r2SCAN predicts that tetragonal PdPtZn2 in P4/mmm has an E_f of -0.6 eV/atom.